Simulation summary

wurtzite BeO (P63mc), +2% uniaxial strain along [1-100]
functional: G0W0+BSE
electron–hole binding energy of the lowest direct excitonic state: 0.684 eV
first bright exciton energy EX: 10.35 eV
refractive index at 589 nm including excitonic effects: 1.734
experiment: unstrained BeO (hexagonal, P63mc): refractive index 1.719 (293 K); unstrained BeO (wurtzite, P63mc): exciton binding energy 175 meV

rhombohedral GeNH₆F (R3m, #160)
functional: HSE06+BSE
electron–hole binding energy of the lowest direct excitonic state: 1.059 eV
first bright exciton energy EX: 5.582 eV
refractive index at 589 nm including excitonic effects: 1.672

ZnZrF6 (R-3), +0.8% uniaxial strain along [0001]
functional: HSE06+BSE
electron–hole binding energy of the lowest direct excitonic state: 2.643 eV
first bright exciton energy EX: 6.572 eV
refractive index at 589 nm including excitonic effects: 1.532

orthorhombic C₄H₁₁NO₂Te (Pmn2₁, #31), at p = 1.5 GPa
functional: HSE06+BSE
electron–hole binding energy of the lowest direct excitonic state: 1.048 eV
first bright exciton energy EX: 3.116 eV
refractive index at 589 nm including excitonic effects: 1.927

monoclinic CaOF (C2/m, #12), biaxially strained by +3.6% in the (001) plane, cell otherwise fixed
functional: HSE06+BSE
electron–hole binding energy of the lowest direct excitonic state: 3.430 eV

triclinic NaGaCl₃Br (P1, #1)
functional: HSE06+BSE
electron–hole binding energy of the lowest direct excitonic state: 1.508 eV
first bright exciton energy EX: 4.150 eV
refractive index at 589 nm including excitonic effects: 1.838

cubic SrHfF₆ (Fm-3m, #225), relaxed from Fm-3m
functional: HSE06+BSE
electron–hole binding energy of the lowest direct excitonic state: 3.414 eV
first bright exciton energy EX: 6.569 eV
refractive index at 589 nm including excitonic effects: 1.442

wurtzite-derived Mg₂PN₃, ε_[010] = -1.2%, uniaxial
functional: HSE06+BSE
electron–hole binding energy of the lowest direct excitonic state: 0.558 eV
refractive index at 589 nm including excitonic effects: 2.104

rhombohedral Ca₂AuO₂Cl (R-3m, #166), (0001) plane strained biaxially by -1%
functional: HSE06+BSE
electron–hole binding energy of the lowest direct excitonic state: 0.717 eV
first bright exciton energy EX: 3.378 eV
refractive index at 589 nm including excitonic effects: 2.262

monoclinic Na₂H₂ClF₃ (Pm, #6), (001) plane strained biaxially by +1.5%
functional: HSE06+BSE
electron–hole binding energy of the lowest direct excitonic state: 1.562 eV
first bright exciton energy EX: 4.683 eV
refractive index at 589 nm including excitonic effects: 1.476

HgTlN3O6 (R3)
functional: HSE06+BSE
electron–hole binding energy of the lowest direct excitonic state: 1.640 eV

orthorhombic Ca₂HgF₆ (Immm, #71), (001) plane strained biaxially by +1.2%
functional: HSE06+BSE
electron–hole binding energy of the lowest direct excitonic state: 1.699 eV
refractive index at 589 nm including excitonic effects: 1.657

monoclinic Ba₂LaTaO₆ (C2/m, #12)
functional: HSE06+BSE
remark: doubtful
electron–hole binding energy of the lowest direct excitonic state: 0.774 eV
first bright exciton energy EX: 4.714 eV
refractive index at 589 nm including excitonic effects: 2.128

orthorhombic CCl₂F₂ (R-12) (Fdd2, #43), at p = 3 GPa
functional: HSE06+BSE
electron–hole binding energy of the lowest direct excitonic state: 2.964 eV
refractive index at 589 nm including excitonic effects: 1.691

orthorhombic ScVO₄ (scandium orthovanadate) (Cmcm, #63)
functional: HSE06+BSE
electron–hole binding energy of the lowest direct excitonic state: 0.983 eV
first bright exciton energy EX: 3.773 eV
refractive index at 589 nm including excitonic effects: 2.193

Na2Hf2O5 (C2/m)
functional: HSE06+BSE
electron–hole binding energy of the lowest direct excitonic state: 0.700 eV
first bright exciton energy EX: 4.341 eV
refractive index at 589 nm including excitonic effects: 1.833

Ba2ZnO2Cl2 (C2/m)
functional: HSE06+BSE
electron–hole binding energy of the lowest direct excitonic state: 1.119 eV
first bright exciton energy EX: 5.048 eV
refractive index at 589 nm including excitonic effects: 1.973

orthorhombic C₅H₃I₂N (Fmm2, #42), at p = 1 GPa
functional: HSE06+BSE
electron–hole binding energy of the lowest direct excitonic state: 1.129 eV
first bright exciton energy EX: 3.279 eV
refractive index at 589 nm including excitonic effects: 2.198

monoclinic ordered MgBr₀.₅I₁.₅ (Pm, #6), two-dimensional structure, 1-layer
functional: HSE06+BSE
electron–hole binding energy of the lowest direct excitonic state: 1.157 eV
first bright exciton energy EX: 3.478 eV

orthorhombic SiSSe (Ima2, #46), (010) plane strained biaxially by +2%
functional: HSE06+BSE
electron–hole binding energy of the lowest direct excitonic state: 1.105 eV
refractive index at 589 nm including excitonic effects: 2.243

HfSiO4 (I41/amd)
functional: HSE06+BSE
electron–hole binding energy of the lowest direct excitonic state: 1.181 eV
first bright exciton energy EX: 6.452 eV
refractive index at 589 nm including excitonic effects: 1.928

monoclinic CsK₂InCl₄ (P2/m, #10), cell parameters taken from RbK₂InCl₄
functional: HSE06+BSE
electron–hole binding energy of the lowest direct excitonic state: 1.011 eV
first bright exciton energy EX: 3.382 eV
refractive index at 589 nm including excitonic effects: 2.001

BiAlF6 (R-3), at 8 GPa
functional: HSE06+BSE
electron–hole binding energy of the lowest direct excitonic state: 1.118 eV
first bright exciton energy EX: 5.879 eV
refractive index at 589 nm including excitonic effects: 1.735

monoclinic LiScI₄ (P2/m, #10)
functional: evGW+BSE
electron–hole binding energy of the lowest direct excitonic state: 0.798 eV
first bright exciton energy EX: 3.887 eV
refractive index at 589 nm including excitonic effects: 2.032

rhombohedral SrMg₂P₂O₈ (R-3, #148), cell parameters taken from SrMg₂As₂O₈
functional: HSE06+BSE
electron–hole binding energy of the lowest direct excitonic state: 0.957 eV
refractive index at 589 nm including excitonic effects: 1.669

rhombohedral COTe (R3m, #160), ε_[11-20] = +2%, uniaxial
functional: HSE06+BSE
electron–hole binding energy of the lowest direct excitonic state: 2.844 eV
first bright exciton energy EX: 3.316 eV

trigonal PdSeS (P3m1, #156), two-dimensional structure, 1-layer
functional: HSE06+BSE
electron–hole binding energy of the lowest direct excitonic state: 0.390 eV
first bright exciton energy EX: 1.306 eV

monoclinic YScSe₂O₆F₂ (Pm, #6), (010) plane strained biaxially by +0.8%
functional: HSE06+BSE
electron–hole binding energy of the lowest direct excitonic state: 1.278 eV
first bright exciton energy EX: 4.017 eV
refractive index at 589 nm including excitonic effects: 1.905

LaAgSeSO8 (P3m1), +2.4% biaxial strain in the (0001) plane
functional: HSE06+BSE
remark: doubtful
electron–hole binding energy of the lowest direct excitonic state: 1.633 eV
refractive index at 589 nm including excitonic effects: 1.734

YAlSbAsO8 (I-4m2), on the lattice of YScSbAsO8
functional: HSE06+BSE
electron–hole binding energy of the lowest direct excitonic state: 0.588 eV

LaTaO4 (P2/c)
functional: HSE06+BSE
remark: doubtful
electron–hole binding energy of the lowest direct excitonic state: 1.102 eV
first bright exciton energy EX: 5.084 eV
refractive index at 589 nm including excitonic effects: 2.123

rhombohedral NaAlHf₂O₆ (R3, #146)
functional: G0W0+BSE
electron–hole binding energy of the lowest direct excitonic state: 1.137 eV
first bright exciton energy EX: 6.566 eV
refractive index at 589 nm including excitonic effects: 1.917